Calculated properties

| Compound | Symmetry | System | Functional | Remark | Heat of formation [eV atom⁻¹] | expt. |
|---|---|---|---|---|---|---|
| La2Ni4Sb2CN | C2/m | - | GGA-PBEsol | - | -0.53 | - |
| CaAg3Zn2 | P63/mmc | - | r²SCAN | - | -0.17 | - |
| LiMg5NiScO8 | P4/mmm | - | r²SCAN+U | - | -2.87 | - |
| Cs2CdBr3Cl | Immm | - | r²SCAN+rVV10 | - | -1.75 | - |
| Zr3N2 | P-3m1 | - | r²SCAN | - | -1.54 | - |
| cesium nickel bromide (CsNiBr3) | P63/mmc | - | r²SCAN+U+rVV10 | - | -1.27 | - |
| La2ZnRhSe6 | P-1 | NM calculation | r²SCAN+rVV10 | - | -1.43 | - |
| AgGaOS | P21/c | - | HSE | doubtful: it includes the strain energy of another functional's geometry | -0.99 | - |
| Ti4SiN2 | Cmcm | - | r²SCAN | - | -1.43 | - |
| CdAl2S4 | R-3m | - | vdW-DF3-opt2 | - | -1.02 | - |
| AlAmO3 | I4/mcm | - | r²SCAN | - | -3.29 | - |
| TlPb3S4 | Pmmm | - | r²SCAN+rVV10 | - | -0.56 | - |
| Rb2EuP2O7 | C2/c | - | r²SCAN | - | -2.69 | - |
| LaNb2O6 | C2/m | - | r²SCAN | - | -3.14 | - |
| Cd4MgHgSe4Te2 | Pmn21 | superlattice with 2/2 periodicity | HSE | - | -0.72 | - |
| YAgCuSi2 | I-4m2 | - | HSE | - | -0.50 | - |
| AuCl3 | P21/c | - | PET-OMat (a learned potential that was trained on PBE), at its own relaxed structure and not DFT's | - | -0.28 | formation enthalpy = -118 kJ/mol (monoclinic, 298.15 K) |
| FeAgAl2 | P4/mmm | - | r²SCAN | - | -0.15 | - |
| BaAs2 | P21/m | - | SCAN | doubtful: it includes the strain energy of another functional's geometry | -0.92 | - |
| Li3SbO3 | I-43m | - | r²SCAN | - | -1.89 | - |
| cubic Laves phase LaIr2 | - | - | r²SCAN | - | -0.78 | - |
| VIr2Zn | P4/mmm | - | r²SCAN | - | -0.47 | - |
| TaV3CN3 | P4mm | - | PET-OMat-S (machine-learned potential) | - | -0.88 | - |
| Hf3Fe8Si | R3m | - | r²SCAN | - | -0.19 | - |